η-carbide W6Co6C by r2SCAN -> vibrational contribution to the entropy at 50 K 29 J/(mol K), vibrational contribution to the entropy at 100 K 116 J/(mol K), vibrational contribution to the entropy at 200 K 272 J/(mol K), vibrational contribution to the entropy at 298 K 384 J/(mol K), vibrational contribution to the entropy at 600 K 597 J/(mol K), vibrational contribution to the entropy at 1000 K 759 J/(mol K)
monoclinic PtV2S4Se2 (C2/m), with the lattice vectors of PtNb2S4Se2 by PBEsol+DMFT -> coefficient of the T-linear term in the electronic heat capacity 5.049 mJ/(mol K²)
hexagonal strontium tungsten nitride Sr3WN3 (P63/m) by r2SCAN -> E_hull 39 meV/atom, cohesive energy per atom 4.94 eV/atom, electronic DOS g(E_F) 0.12 per eV per atom, unrenormalized Sommerfeld coefficient γ_0 1.96 mJ/(mol K²), density ρ 5.56 g/cm^3, formation energy with SOC -0.969 eV/atom
trigonal lead actinium gallium oxide PbAc3Ga5O14 (P321) by r2SCAN -> heat capacity at 50 K and constant volume 104 J/(mol K), heat capacity at 100 K and constant volume 221 J/(mol K), heat capacity at 200 K and constant volume 370 J/(mol K), heat capacity at 298 K and constant volume 451 J/(mol K), heat capacity at 600 K and constant volume 536 J/(mol K), heat capacity at 1000 K and constant volume 559 J/(mol K)
Cr2Ga (I4/mcm) by PBEsol+DMFT -> coefficient of the T-linear term in the electronic heat capacity 11.010 mJ/(mol K²)
compound PtIn2 by r2SCAN -> relative formation volume ΔV_f/V_elements -3.24 %, enthalpy of formation -175.98 kJ/mol, energy with respect to the most stable combination of other phases -14.52 kJ/mol
cubic lanthanum palladium sulfide LaPd3S4 (Pm-3n) by r2SCAN -> vibrational contribution to the entropy at 50 K 28.0 J/(mol K), vibrational contribution to the entropy at 100 K 84.8 J/(mol K), vibrational contribution to the entropy at 200 K 181.6 J/(mol K), vibrational contribution to the entropy at 298 K 251.2 J/(mol K), vibrational contribution to the entropy at 600 K 384.0 J/(mol K), vibrational contribution to the entropy at 1000 K 484.8 J/(mol K)
a-Ge0.3Te0.26Se0.2S0.24 by r²SCAN+rVV10 (remark: a learned potential made the glass) -> vibrational entropy at room temperature 4.70 k_B per atom, zero point energy E_ZP 30.4 meV/atom
monoclinic Pt-Cu-Al compound PtCuAl3 (P21/m) by r2SCAN -> E_hull 88 meV/atom, cohesive energy per atom 4.66 eV/atom, electronic DOS g(E_F) 0.28 per eV per atom, unrenormalized Sommerfeld coefficient γ_0 3.30 mJ/(mol K²), density ρ 7.36 g/cm^3, formation energy with SOC -0.581 eV/atom
ZnNiFeF6 (P42nm) by r²SCAN+U -> heat capacity at 50 K and constant volume 30.6 J/(mol K), heat capacity at 100 K and constant volume 90.9 J/(mol K), heat capacity at 200 K and constant volume 162.9 J/(mol K), heat capacity at 298 K and constant volume 191.7 J/(mol K), heat capacity at 600 K and constant volume 215.1 J/(mol K), heat capacity at 1000 K and constant volume 221.4 J/(mol K)
orthorhombic Ta-V-Pt compound TaVPt6 (Cmmm) by PBEsol+DMFT -> coefficient of the T-linear term in the electronic heat capacity 17.192 mJ/(mol K²)
tetragonal Mg-Ni-Ga compound MgNi2Ga (P4/mmm) by PBEsol+DMFT -> coefficient of the T-linear term in the electronic heat capacity 5.872 mJ/(mol K²)
orthorhombic iron gallium germanide FeGaGe (Fddd), (010) surface plane, slab thickness = 6.4 Å by PBEsol+DMFT -> coefficient of the T-linear term in the electronic heat capacity 44.28 mJ/(mol K²)
tetragonal W-Co compound W2Co (I4/mcm) by r2SCAN -> E_hull 113 meV/atom, cohesive energy per atom 6.77 eV/atom, electronic DOS g(E_F) 0.78 per eV per atom, unrenormalized Sommerfeld coefficient γ_0 5.52 mJ/(mol K²), density ρ 16.91 g/cm^3, formation energy with SOC 0.123 eV/atom
tetragonal Nb-Rh-Zn compound NbRh2Zn (I4/mmm) by PBEsol+DMFT -> coefficient of the T-linear term in the electronic heat capacity 3.668 mJ/(mol K²)
W3TiN4 (Pm) by PBEsol+DMFT -> coefficient of the T-linear term in the electronic heat capacity 3.016 mJ/(mol K²)
rhombohedral hafnium zirconium vanadium selenide HfZrVSe6 (R3) by PBEsol+DMFT -> coefficient of the T-linear term in the electronic heat capacity 51.957 mJ/(mol K²)
cubic magnesium hafnium nitride MgHf3N4 (Pm-3m) by r2SCAN -> min. optical phonon freq. at Γ (imag. as negative) 141.2 cm-1, mean coefficient of linear thermal expansion at room temperature 6.039 ×10⁻⁶ K⁻¹, average Grüneisen parameter at room temperature 1.715, constant-pressure heat capacity (Cp) at room temperature 153.92 J/(mol K), entropy at 298.15 K 150.08 J/(mol K)
monoclinic scandium indium sulfide ScIn3S6 (P21/m) by r2SCAN -> vibrational contribution to the entropy at 50 K 36 J/(mol K), vibrational contribution to the entropy at 100 K 105 J/(mol K), vibrational contribution to the entropy at 200 K 228 J/(mol K), vibrational contribution to the entropy at 298 K 316 J/(mol K), vibrational contribution to the entropy at 600 K 483 J/(mol K), vibrational contribution to the entropy at 1000 K 609 J/(mol K)
tetragonal titanium vanadium germanide TiVGe (P4/nmm), (001) surface plane, slab thickness = 14.0 Å by PBEsol+DMFT -> coefficient of the T-linear term in the electronic heat capacity 19.713 mJ/(mol K²)
orthorhombic Zr-Nb-Rh compound Zr2NbRh5 (Pbam) by r2SCAN -> E_hull 0.0 meV/atom, cohesive energy per atom 6.39 eV/atom, electronic DOS g(E_F) 0.43 per eV per atom, unrenormalized Sommerfeld coefficient γ_0 8.16 mJ/(mol K²), density ρ 10.19 g/cm^3
tetragonal Ni-V-Al compound Ni2VAl (P4/mmm) by r2SCAN -> E_hull 41 meV/atom, cohesive energy per atom 4.79 eV/atom, electronic DOS g(E_F) 0.49 per eV per atom, unrenormalized Sommerfeld coefficient γ_0 4.60 mJ/(mol K²), density ρ 6.78 g/cm^3; vs experiment: Ni2VAl (Heusler, Fm-3m): Sommerfeld coefficient = 14.168 mJ/(mol K²)
Ce2Ni12P7 (P-6) by r2SCAN -> E_hull 24 meV/atom, cohesive energy per atom 4.94 eV/atom, electronic DOS g(E_F) 0.66 per eV per atom, unrenormalized Sommerfeld coefficient γ_0 32.6 mJ/(mol K²), density ρ 7.61 g/cm^3
monoclinic La-Au-Sn compound La2AuSn (P21/m) by r2SCAN -> E_hull 45 meV/atom, cohesive energy per atom 4.52 eV/atom, electronic DOS g(E_F) 0.85 per eV per atom, unrenormalized Sommerfeld coefficient γ_0 8.00 mJ/(mol K²), density ρ 8.10 g/cm^3, formation energy with SOC -0.893 eV/atom
PtNi2 (P-3m1) by PBEsol+DMFT -> coefficient of the T-linear term in the electronic heat capacity 39.06 mJ/(mol K²)
orthorhombic CuGe2P3 (Imm2) by r2SCAN -> heat capacity at 50 K and constant volume 27.6 J/(mol K), heat capacity at 100 K and constant volume 66.6 J/(mol K), heat capacity at 200 K and constant volume 112.8 J/(mol K), heat capacity at 298 K and constant volume 130.8 J/(mol K), heat capacity at 600 K and constant volume 144.6 J/(mol K), heat capacity at 1000 K and constant volume 147.6 J/(mol K); vs experiment: CuGe2P3 (phase not stated): heat capacity = 130 J/(mol K) (300 K)
V3S4 (P63/m) by r2SCAN -> vibrational contribution to the entropy at 50 K 9.1 J/(mol K), vibrational contribution to the entropy at 100 K 39.9 J/(mol K), vibrational contribution to the entropy at 200 K 112.0 J/(mol K), vibrational contribution to the entropy at 298 K 169.4 J/(mol K), vibrational contribution to the entropy at 600 K 282.8 J/(mol K), vibrational contribution to the entropy at 1000 K 370.3 J/(mol K)
a-Ga0.06Ge0.37As0.26S0.31 by r²SCAN+rVV10 (remark: a learned potential made the glass) -> vibrational entropy at room temperature 4.04 k_B per atom, zero point energy E_ZP 34.6 meV/atom
rhombohedral Mg-Au-Zn-Al compound Mg2Au4ZnAl (R-3m) by r2SCAN -> E_hull 22 meV/atom, cohesive energy per atom 3.23 eV/atom, electronic DOS g(E_F) 0.26 per eV per atom, unrenormalized Sommerfeld coefficient γ_0 4.80 mJ/(mol K²), density ρ 11.65 g/cm^3, formation energy with SOC -0.470 eV/atom
tetragonal V-Mn-Rh compound VMn2Rh (P4/mmm) by r2SCAN -> E_hull 0.0 meV/atom, cohesive energy per atom 4.55 eV/atom, electronic DOS g(E_F) 0.39 per eV per atom, unrenormalized Sommerfeld coefficient γ_0 3.64 mJ/(mol K²), density ρ 7.97 g/cm^3
cubic holmium cobalt germanide Ho3Co4Ge13 (Pm-3n) by r2SCAN -> E_hull 68 meV/atom, electronic DOS g(E_F) 0.29 per eV per atom, unrenormalized Sommerfeld coefficient γ_0 13.6 mJ/(mol K²), density ρ 8.45 g/cm^3
tetragonal Ni-Ru-Ir compound Ni2RuIr (I-4m2) by r2SCAN -> E_hull 41 meV/atom, cohesive energy per atom 5.67 eV/atom, electronic DOS g(E_F) 0.87 per eV per atom, unrenormalized Sommerfeld coefficient γ_0 8.16 mJ/(mol K²), density ρ 14 g/cm^3, formation energy with SOC 0.009 eV/atom